r²SCAN predicts that La2Al3Sn in Pmm2, orthorhombic has an energy above the convex hull of 0.0 meV atom⁻¹, an E_coh of 4.28 eV atom⁻¹, a density of states at the Fermi energy of 0.41 per eV per atom, a bare Sommerfeld coefficient of 5.76 mJ/(mol K²), a density of 5.03 g/cm3 and a spin-orbit-corrected formation energy per atom of -0.629 eV atom⁻¹.